Task: estimate the SevenNet-0 (machine-learned potential) result for Au₈Fe in I4/mmm, No. 139.
Answer: unit-cell volume (Z = 2) 316.9 Å³ and volume per atom 17.60 Å³

Q: What does GGA-PBEsol give for TiWCoPt in Pmmm?
A: The cell volume V is 55.09 Å³, the number of atoms in the cell is 4 and the volume per atom is 13.77 Å³.

Q: What does LDA give for PPdSr in I4₁md, No. 109?
A: The cell volume is 246.6 Å³ and the number of atoms in the cell is 12.

Q: What does WC give for S₄Ta in P4/mcc, No. 124?
A: The conventional cell volume is 183.6 Å³ and the number of atoms in the cell is 10.

Task: estimate the r²SCAN result for NaSbSe₂ in C2/c, No. 15.
Answer: volume of the conventional unit cell (Z = 4) 437.8 Å³ and volume per atom 27.36 Å³

Q: What does GGA-PBE give for fcc germanium?
A: The volume of the conventional unit cell (4 atoms) is 78.81 Å³.

Q: What does PET-OMAD-S (machine-learned potential) give for Au₃Pt₄ in R3, No. 146?
A: The cell volume V (hexagonal axes) is 331.8 Å³ and the number of atoms in the cell is 21.

Task: estimate the HSE06+D3(BJ) result for β-mercuric sulfide in F4̄3m, No. 216.
Answer: volume of the unit cell 200.4 Å³, number of formula units Z 4 and volume per atom 25.04 Å³

Task: estimate the r²SCAN result for Ag₂MgSr in P6₃/mmc, No. 194.
Answer: unit-cell volume (Z = 2) 208.9 Å³

Task: estimate the GGA-PBEsol result for HfO₆Sn₂Ti in Amm2, No. 38.
Answer: volume of the conventional unit cell 265.9 Å³ and number of formula units Z 2

Task: estimate the GFN1-xTB (tight binding) result for zincblende cuprous chloride.
Answer: unit cell volume (Z = 4) 167.1 Å³

Task: estimate the r²SCAN result for AgHf₂Pd₃Zr₆ in P4/mmm, No. 123.
Answer: unit cell volume (12 atoms) 241.9 Å³

Task: estimate the GGA-PBEsol result for AsAuNaRb in Ama2, No. 40.
Answer: cell volume V 444.3 Å³ and number of atoms in the cell 16

Q: What does r2SCAN+rVV10 give for antiperovskite Ca₃NTl?
A: The unit cell volume (Z = 1) is 117.3 Å³ and the volume per atom is 23.46 Å³.

Q: What does r²SCAN give for N₃Y₂Zr in C2/m, No. 12?
A: The unit-cell volume is 163.3 Å³ and the number of formula units Z is 2.

Task: estimate the r2SCAN+rVV10 result for Ba₂La₅NaSi₆Zn₁₈ in P4/mmm, No. 123.
Answer: unit cell volume 672.3 Å³ and number of atoms in the cell 32

Q: What does r²SCAN give for Ca₂CrH₆ in Fm3̄m, No. 225?
A: The unit cell volume (Z = 4) is 371.5 Å³.

Task: estimate the RPBE result for BaVO2S in P4/mmm (remark: doubtful).
Answer: unit-cell volume 81.53 Å³, number of formula units Z 1 and volume per atom 16.31 Å³

Task: estimate the r2SCAN+rVV10 result for GeO₆Ti₂ in P321, No. 150.
Answer: volume of the unit cell 267.0 Å³, number of formula units Z 3 and volume per atom 9.890 Å³

Task: estimate the PET-OMat-S (machine-learned potential) result for CoNi₅PdPt in P4/mmm, No. 123.
Answer: volume of the conventional unit cell 96.57 Å³ and number of formula units Z 1

Task: estimate the LDA result for AlInN₂ in P3m1, No. 156.
Answer: unit cell volume 50.19 Å³ and number of formula units Z 1

Task: estimate the SevenNet-l3i5 (machine-learned potential) result for La₂O₄Zn in I4/mmm, No. 139.
Answer: unit-cell volume (14 atoms) 197.6 Å³ and volume per atom 14.11 Å³

Task: estimate the SevenNet-l3i5 (machine-learned potential) result for ordered In₀.₅Al₀.₅P in R3m, No. 160.
Answer: volume of the conventional unit cell (hexagonal axes, 24 atoms) 564.4 Å³ and volume per atom 23.52 Å³

Task: estimate the GGA-PBEsol result for P₂Ru₂Y in I4/mmm, No. 139.
Answer: unit-cell volume 152.5 Å³ and number of formula units Z 2